Within HSE06 hybrid DFT, ordered MgSe$_{0.5}$S$_{0.5}$ (space group #122) is found to have a calculated direct band gap of 3.96 eV and a calculated E$_{g}$ (with SOC) of 3.89 eV.